Simulation summary

Compound & Symmetry & Functional & Result \\
\hline
U2As3 & P4/nmm & PBE & volume of the unit cell 225.2 Å³; number of atoms in the cell 10; volume per atom 22.52 Å³ \\
yttrium orthoniobate & P2/c & HSE06 & cell volume V (12 atoms) 145.8 Å³ \\